r2SCAN+U run on Ba3Ta2VO9 (P-3m1), at 300 K finished: cutoff frequency for 50% of the phonon heat transport = 64 cm⁻¹, cutoff frequency for 90% of the phonon heat transport = 292 cm⁻¹
SevenNet-0+D3(BJ) (machine-learned potential) run on In1 Si1 Te3 (No. 162), [112̄0], [11̄00] shear strain component = +4.5% finished: elastic strain energy = 2.160 meV per atom, shear stress σ_s = 0.505 GPa
HSE06 run on strontium rhodium palladium antimonide (Sr₃Rh₂Pd₂Sb₄) (No. 164) finished: computed band-gap energy (incl. SOC) = 0.00 eV
r²SCAN run on intermetallic CaMg₂Ga₄ (No. 15) finished: n(Ga 4s) per atom summed over filled states = 1.2, centroid of the occupied Ga 4s PDOS (E_F = 0) = -6.34 eV, n(Ga 4p) per atom summed over filled states = 2.7, centroid of the occupied Ga 4p PDOS (E_F = 0) = -2.67 eV
r²SCAN run on SmMg2H7 (P41212), (101) surface, ending in H (out of Mg2H3) over MgH (out of Mg2H3), Mg, half a plane of H and H and, on the other side, ending in half a plane of H over MgH2 (out of Mg2H3), Mg2H2 (out of Mg2H3) and Mg finished: mean surface energy γ = 0.72 J/m^2, filled surface-state position with respect to the VB maximum = 0.26 eV, mean surface stress (f_xx + f_yy)/2 (tension positive) = 0.0 N/m
r²SCAN run on intermetallic V₂Cr₈Fe (No. 12) finished: net magnetization = 0.0 μB per atom
r2SCAN+U run on 2H-copper(I) ferrite, at T = 300 K finished: lattice thermal conductivity κ_L of an individual 100 nm crystallite along the a axis = 8.4 W/m-K, κ_L along b in a single 100 nm grain = 8.4 W/m-K, lattice thermal conductivity along the c axis within a single 100 nm grain = 17 W/m-K
HSE06 run on LaInOSe2 (P4/nmm) finished: ε_inf = 7.19, optical refractive index = 2.68, birefringence magnitude = 0.065, optical reflectivity at photon energies below E_g = 0.209, electronic polarizability = 18.5 Å³ per formula unit